PuTl3 (Pm-3m, no. 221), +4.5% biaxial (111) strain at constant perpendicular cell length by DFT-LDA -> DOS within ~0.4 eV of EF 1.938 states/eV per atom, E_strain 41.61 meV atom⁻¹, mean in-plane normal stress in the tension-positive convention 5.204 GPa
Ti4C3S (P63/mmc, no. 194), N(C) (site 2 of 2), 5.56% N doping by r2SCAN meta-GGA -> DOS within ~0.4 eV of EF 0.308 states/eV per atom
TaTiSn2Se8 (C2/m) by DFT-LDA -> DOS within ~0.4 eV of EF 0.435 states/eV per atom
TiV7 (R-3m, no. 166), Ta(Ti), 1 out of 4 by SOGGA -> DOS within ~0.4 eV of EF 1.628 states/eV per atom
Ca2PdPtAu2Al4 (Amm2) by DFT (PBEsol) -> DOS within ~0.4 eV of EF 0.477 states/eV per atom, arithmetic mean of the Voigt and Reuss shear moduli 22.86 GPa, VRH Young's modulus 63.36 GPa, highest Gamma-point phonon wavenumber of the calculated cell 359.9 cm⁻¹, excess enthalpy over a mechanical mixture of I4mm CaPtAuAl2 and I4mm CaPdAuAl2 -0.594 meV atom⁻¹, Poisson's ratio (Voigt–Reuss–Hill average) 0.386
MoCr4Ir (F-43m, no. 216), Au(Ir), 1 out of 4 by DFT (PBEsol) -> DOS within ~0.4 eV of EF 0.925 states/eV per atom
LaY3PSbBi2 (Pm, no. 6) by DFT (PBEsol) -> DOS within ~0.4 eV of EF 0.227 states/eV per atom, highest Gamma-point phonon wavenumber of the calculated cell 228.4 cm⁻¹, excess enthalpy over a mechanical mixture of P2/m La4PSbBi2 and P2/m Y4PSbBi2 3.947 meV atom⁻¹
Sc5ZrRh4 (P4/mmm, no. 123), Y(Sc) (site 1 of 3), 1 out of 20 by DFT (PBEsol) -> DOS within ~0.4 eV of EF 0.676 states/eV per atom
Ba2Au4Zn3Ga (P-4m2, no. 115) by r2SCAN meta-GGA -> DOS within ~0.4 eV of EF 0.443 states/eV per atom
ordered TaW0.5Mo0.5S4 (P3m1, no. 156), neutral W(Ta) (site 1 of 2), 48-atom host supercell by rev-vdW-DF2 -> DOS within ~0.4 eV of EF 0.303 states/eV per atom
ordered W0.5Mo0.5Rh (Pmm2, no. 25), neutral V(W), 32-atom host supercell by rMS-RPBEl -> DOS within ~0.4 eV of EF 0.833 states/eV per atom
Pd2Pt3Te (C2/m, no. 12) by vdW-DF3-opt2 (remark: doubtful: the average over energy may be far from the value at the Fermi level itself, and can even change the other way) -> DOS within ~0.4 eV of EF 0.751 states/eV per atom
CoTeBr (Pmmn, no. 59), neutral Te(Co), 24-atom host supercell by HSE06 hybrid DFT -> DOS within ~0.4 eV of EF 0.211 states/eV per atom, spin polarisation near the Fermi level -17.19 %, cell spin magnetic moment 1.986 μ_B, highest spin magnetic moment among all atomic sites 0.941 μ_B
TaWMo3N5 (P3m1, no. 156), Mn(W), 1 out of 4 by HSE06 hybrid DFT -> DOS within ~0.4 eV of EF 0.360 states/eV per atom, spin polarisation near the Fermi level -0.86 %, highest spin magnetic moment among all atomic sites 3.970 μ_B
CrPt3Se8 (C2/m, no. 12) by r2SCAN+rVV10 -> DOS within ~0.4 eV of EF 0.226 states/eV per atom, spin polarisation near the Fermi level 10.73 %, highest spin magnetic moment among all atomic sites 3.029 μ_B
PuB12 (Fm-3m, no. 225), +3% axial strain in the [001] direction by HSE12s -> DOS within ~0.4 eV of EF 0.084 states/eV per atom, spin polarisation near the Fermi level 7.46 %, highest spin magnetic moment among all atomic sites 4.488 μ_B